Within r²SCAN, alpha-PbBiVO5 is found to have a unit-cell volume of 258.4 Å³, a number of formula units Z of 2 and a volume per atom of 16.15 Å³.

ZnAl6As4Se4 in #121 was studied in r2SCAN+rVV10, where its unit-cell volume (30 atoms) equals 696.6 Å³ and its volume per atom equals 23.22 Å³.

Ca2AgInS4 in #8 was studied in r²SCAN, where its unit-cell volume equals 428.6 Å³ and its number of atoms in the cell equals 16.

Fe2InI6Cl2 in P1 was studied in r2SCAN+U+rVV10, where its unit-cell volume equals 427.8 Å³, its number of atoms in the cell equals 11 and its volume per atom equals 38.89 Å³.

M'-type dysprosium orthotantalate was studied in GGA-PBEsol (remark: not the ground state), where its unit-cell volume (Z = 2) equals 145.9 Å³ and its volume per atom equals 12.16 Å³.

HfPt2SSe5 in P3m1 was studied in r2SCAN+rVV10, where its unit-cell volume equals 200.7 Å³, its number of formula units Z equals 1 and its volume per atom equals 22.30 Å³.

Within SevenNet-0 (machine-learned potential), Cs3P2Br7Cl2 in #8 is found to have a unit-cell volume (Z = 2) of 1047 Å³ and a volume per atom of 37.39 Å³.

CuGa3As2Se2 in #115 was studied in r²SCAN, where its unit-cell volume (Z = 1) equals 178.4 Å³ and its volume per atom equals 22.30 Å³.

Within PET-OMat-S+D3(BJ) (machine-learned potential), Cs2Na2LiBr5 in #12 is found to have a unit-cell volume of 656.3 Å³ and a number of atoms in the cell of 20.

Li4Al2Ga2Te5Se3 in #1 was studied in GGA-PBEsol, where its unit-cell volume equals 430.7 Å³ and its number of atoms in the cell equals 16.

BaSrNbO4 in #107 was studied in MACE-MPA-0 (machine-learned potential), where its unit-cell volume equals 222.7 Å³ and its number of formula units Z equals 2.

CuSn2Sb3 in #9 was studied in r²SCAN, where its unit-cell volume equals 761.8 Å³ and its number of atoms in the cell equals 24.